Task: estimate the PBEsol, with HSE06's band energies result for AgHg$_{2}$AlS$_{4}$ (I-42m).
Answer: acoustic-phonon resistivity share ρ$_{ac}$/ρ for electrons (nearest 5%) 5 %, electron momentum relaxation time 35 fs, electron mobility along the highest-mobility axis (full matrix elements) 360 cm2/V·s, thermopower magnitude at an electron density of 10¹⁸ cm⁻³ from the same model 250 μV/K, HSE06 electron DOS effective mass 0.17 m0 and μ$_{e}$ ⊥ c (tetragonal, trigonal or hexagonal) 330 cm2/V·s

Q: What does r2SCAN give for Sc$_{5}$Pt$_{2}$Te$_{2}$ (Cmce)?
A: The computed fundamental gap including spin–orbit effects is 0.00 eV.